First-principles data

When TaCo2Ag (P4/mmm) is calculated with PBE, the unit cell volume (Z = 1) is 54.61 Å³.

We ran r2SCAN on strontium nitride hydride (No. 164) and found that its unit cell volume is 78.71 Å³, its number of atoms in the cell is 4 and its volume per atom is 19.68 Å³.

We ran PET-MAD-S 1.6 (machine-learned potential) on HgSnSr (No. 186) and found that its unit cell volume is 175.5 Å³ and its number of formula units Z is 2.

We ran PET-OMat-S (machine-learned potential) on orthorhombic O3VY and found that its unit cell volume (Z = 4) is 233.3 Å³ and its volume per atom is 11.66 Å³.

We ran PBEsol on Al3Ca2Rh (No. 194) and found that its unit cell volume (Z = 2) is 231.8 Å³.

We ran r2SCAN on NbPdPtRu (No. 47) and found that its unit cell volume is 60.16 Å³ and its number of atoms in the cell is 4.

When B2CoNi3 (No. 42) is calculated with PBEsol, the unit cell volume (Z = 4) is 202.6 Å³ and the volume per atom is 8.443 Å³.

We ran rVV10 on CN2NbRu2 (No. 6) and found that its unit cell volume is 68.66 Å³ and its number of atoms in the cell is 6.

When Ba3O4Pd (No. 139) is calculated with PET-MAD-S 1.6 (machine-learned potential), the unit cell volume is 289.2 Å³ and the number of formula units Z is 2.

We ran r2SCAN on cubic lanthanum cobaltate and found that its unit cell volume (Z = 1) is 55.85 Å³.

When Br3Cl2Cs2ISn2 (No. 38) is calculated with LDA, the unit cell volume is 731.6 Å³ and the number of formula units Z is 2.

We ran HSE06 on CdZn3S4 (I-42m) and found that its unit cell volume is 337.7 Å³ and its number of formula units Z is 2.

When Ag2ZnGa2S5 (Cm) is calculated with PET-MAD-S 1.6 (machine-learned potential), the unit cell volume is 422.4 Å³, the number of formula units Z is 2 and the volume per atom is 21.12 Å³.

We ran r2SCAN on AlRu4Si3 (No. 139) and found that its unit cell volume (Z = 2) is 199.4 Å³.

When MoS5Zr (No. 107) is calculated with PET-OMat-S (machine-learned potential), the unit cell volume (Z = 2) is 496.8 Å³.

We ran PBEsol on MgBe3S2Te2 (Amm2) and found that its unit cell volume (16 atoms) is 319.0 Å³.